Simulation summary

formula, space group, case, method, remark, result
Hf2Rh2Au(1 0 0) slab, "P4/mbm, tetragonal", 3.7 Å film, GGA-PBEsol, -, mean distance to the closest neighbouring atom 2.657 Å; vertical distance between the film's topmost and bottommost nuclei 2.686 Å; shortest interatomic contact 2.608 Å
Y3Al2Ge2, "Immm, orthorhombic", -, r2SCAN meta-GGA, -, stiffness coefficient c44 53.0 GPa; stiffness coefficient c55 57.7 GPa; stiffness coefficient c66 77.2 GPa
Sc4RuCu2Al, "R-3m, rhombohedral", -, r2SCAN meta-GGA, -, "resistivity × MFP, worst axis 22.7 ×10⁻¹⁶ Ω m²"
body-centered cubic Nb(110)/antiferroelectric PbZrO3(100) interface, -, -, r2SCAN+rVV10 with HSE06 band edges, this method failed a lab check: a barrier's change between two metals on one substrate, electron injection barrier 1.60 eV; hole injection barrier 1.94 eV
Sr2NiSn8, "P4/mmm, tetragonal", -, r2SCAN meta-GGA, -, computed band-gap energy (incl. SOC) 0.00 eV
Fe4O3F5, "Imm2, orthorhombic", -, r2SCAN+U, -, effective DOS N_v (T = 300 K) 1.1e+21 cm^-3; energy offset ΔE to the next same-spin valence band 0.90 eV; E_VBM − E_VBM(opposite spin) 0.96 eV
Al4Se4TeS, Pmm2, +3% biaxial strain in the (100) plane, DFT-LDA, -, computed direct band gap 2.086 eV
ZnBe2Se3, "Cc, monoclinic", "antisite Zn on the Se sublattice, site 4a at 0.1 0.42 0.37", r2SCAN with HSE06 band edges, further charges may be stable, "no-phonon line energy for hole trapping by the defect in charge state 0 1.90 eV; relaxation energy for hole capture in charge state 0 0.86 eV; average phonon energy ⟨ħω⟩ for hole trapping at a defect of charge 0 31 meV; ΔE_b (classical, nonradiative hole capture, q = 0) 0.31 eV; peak emission energy E_em for hole capture at charge 0 (if radiative) 1.04 eV; spectral width of the emission at T = 300 K (h⁺ capture, initial q = 0) 0.52 eV"
KPF6, Fm-3m, -, r2SCAN meta-GGA, -, shear modulus μ 6 GPa; elastic modulus 15 GPa
KLaTe2, R3m, -, GGA-PBEsol, -, elastic-constant Debye temperature T_D 168.2 K
CaNiH4, "Cmcm, orthorhombic", -, r2SCAN meta-GGA, -, Ni–H nearest-neighbor distance 1.58 Å; Ca–H nearest-neighbor distance 2.27 Å
Ba4NdMn3O12, R-3m, -, r2SCAN+U, -, "resistivity × MFP, worst axis 90.7 ×10⁻¹⁶ Ω m²; degree of spin polarization of the current 24 %"